Ti₂Co₃Al [R-3m] was studied in WC, where its volume of the unit cell (hexagonal axes, Z = 3) equals 225.2 Å³ and its volume per atom equals 12.51 Å³.